First-principles data

| formula | space group | theory | result |
|---|---|---|---|
| CuNiGeO4 | Imma | r²SCAN+U | formation enthalpy -1.39 eV per atom |
| sodalite-type Al6Ca4O16W | I-43m, #217 | B3LYP | calculated E_g (direct) 5.80 eV |
| B2 AuSc | - | PET-OMAD-S (machine-learned potential) | isotropic shear modulus μ (Hill approximation) 39.21 GPa; Hill-averaged Young's modulus 105.0 GPa; elastic stiffness constant C11 142.0 GPa; elastic stiffness constant C12 91.42 GPa; elastic stiffness constant C44 52.60 GPa; Poisson's ratio (Voigt–Reuss–Hill average) 0.338 |
| ternary skutterudite Ge3Ir2Se3 | R-3, #148 | r²SCAN shifted to the HSE06 gap | calculated absorption onset energy minus bandgap 0.11 eV; optical absorption edge at 10 μm⁻¹ (direct transitions only) 2.50 eV; optical absorption coefficient for vertical transitions at a wavelength of 589 nm 4.9 per μm; ideal solar cell efficiency for a 0.5 μm thick absorber with direct absorption only 29.3 % |